First-principles data

When Mg2Ni3O8 (C2/m) (at 300 K) is calculated with r2SCAN+U, the frequency below which heat is carried (50%) is 99 cm-1 and the frequency below which heat is carried (90%) is 233 cm-1.